Computed values

orthorhombic YAgS2 [Pnma, orthorhombic] | r²SCAN | electronic permittivity: 6.26 | refractive index: 2.50 | birefringence: 0.118 | reflectance below the gap: 0.184 | electronic polarisability: 13.9 Å³ per formula unit | highest polar longitudinal frequency: 347 cm-1
orthorhombic PbCN2 [Pnma, orthorhombic] | HSE | electronic permittivity: 5.52 | refractive index: 2.35 | birefringence: 0.640 | reflectance below the gap: 0.162 | electronic polarisability: 8.91 Å³ per formula unit
orthorhombic Mg2PdO4 [Cmmm, orthorhombic] | HSE | electronic permittivity: 4.43 | refractive index: 2.10 | birefringence: 0.650 | reflectance below the gap: 0.127 | electronic polarisability: 9.65 Å³ per formula unit
Si(SeO3)2 [P21/c] | r²SCAN | electronic permittivity: 3.26 | ionic permittivity: 3.82 | refractive index: 1.80 | birefringence: 0.114 | reflectance below the gap: 0.082 | electronic polarisability: 12.1 Å³ per formula unit
monoclinic FeO [C2/c, monoclinic] | r2SCAN+U and HSE06 | electronic permittivity: 4.90 | ionic permittivity: 10.5 | refractive index: 2.21 | birefringence: 0.060 | reflectance below the gap: 0.143 | electronic polarisability: 2.78 Å³ per formula unit [lab value: FeO (Fm-3m): electronic permittivity = 11.13 (298 K, IR reflectivity), refractive index = 2.38 (at 550 nm)]
orthorhombic Y3VO7 [C2221, orthorhombic] | HSE | electronic permittivity: 4.71 | refractive index: 2.17 | birefringence: 0.061 | reflectance below the gap: 0.136 | electronic polarisability: 18.4 Å³ per formula unit
Cd4ZnS5 [R3m] | HSE | electronic permittivity: 5.18 | refractive index: 2.28 | birefringence: 0.015 | reflectance below the gap: 0.152 | electronic polarisability: 33.6 Å³ per formula unit
monoclinic Ca3Ga2Ge4O14 [C2, monoclinic] | HSE | electronic permittivity: 3.18 | refractive index: 1.78 | birefringence: 0.030 | reflectance below the gap: 0.079 | electronic polarisability: 28.3 Å³ per formula unit [lab value: Ca3Ga2Ge4O14 (P321): refractive index = 1.8239 (at 589 nm, greatest principal value)]
triclinic CaCu2SnGeTe4 [P1, triclinic] | r²SCAN | electronic permittivity: 20.50
tetragonal LiBiPd2O4 [P4/nmm, tetragonal] | HSE | electronic permittivity: 6.67 | refractive index: 2.58 | birefringence: 0.125 | reflectance below the gap: 0.195 | electronic polarisability: 16.2 Å³ per formula unit
Mg2Cd3TeS4 [I-4m2] | HSE | electronic permittivity: 4.99 | refractive index: 2.23 | birefringence: 0.039 | reflectance below the gap: 0.146 | electronic polarisability: 34.9 Å³ per formula unit
BaAu2(SO4)4 [C2/m] | HSE | electronic permittivity: 2.75 | refractive index: 1.66 | birefringence: 0.368 | reflectance below the gap: 0.061 | electronic polarisability: 33.4 Å³ per formula unit